Calculated properties

formula, space group, functional, signed birefringence (n_ε − n_ω)
Rb2NaInF6, I4/m, r2SCAN, 0.000